Computed values

Within r²SCAN, GaNiLa<sub>3</sub>S<sub>7</sub> [P6<sub>3</sub>] is found to have an energy above hull of 0.0 meV/atom, a cohesive energy of 5.19 eV/atom and a density of 4.68 g/cm³. Within r²SCAN+U, CoP<sub>2</sub>O<sub>7</sub> [P2<sub>1</sub>] is found to have an energy above hull of 130 meV/atom. Within r²SCAN+rVV10, TaAgBr<sub>6</sub> [C2/m] is found to have an energy above hull of 45 meV/atom, a cohesive energy of 3.40 eV/atom, a density of 5.41 g/cm³ and a formation energy with spin-orbit coupling of -0.848 eV/atom. Within r²SCAN, CuLi<sub>2</sub>Br<sub>2</sub>Cl [Cmc2<sub>1</sub>] is found to have an energy above hull of 40 meV/atom, a cohesive energy of 3.19 eV/atom and a density of 3.32 g/cm³.